Computed values

Compound, Symmetry, Functional, N(EF) including spin-orbit coupling [per eV per atom]
Y3Au8Al3, C2/m, r²SCAN, 0.39